Calculated properties

| Compound | Symmetry | Functional | Result |
|---|---|---|---|
| CoPd2S4 | #74 | r²SCAN | magnetic moment 0.00 μB/formula unit |
| BaCdAsF | #129 | r²SCAN | magnetic moment per formula unit 0.00 μB |
| Zr3Si2 | #127 | r²SCAN | total spin moment per formula unit 0.00 μB |
| Hf2NbFe | #38 | r²SCAN | magnetic moment 0.00 μB/formula unit |
| CsAs3O8 | #15 | r²SCAN | magnetic moment 0.00 μB/formula unit |
| NaLiCuPO4 | #145 | HSE | net magnetic moment 0.00 μB/formula unit |
| MgTi2ON2 | #139 | r²SCAN | net moment per formula unit 0.00 μB |
| lanthanum copper oxide | #129 | r²SCAN | magnetic moment per formula unit 0.00 μB |